First-principles data

Within GFN1-xTB (tight binding), hcp Ag in P63/mmc is found to have a cell volume of 37.88 Å³ and a number of atoms in the cell of 2.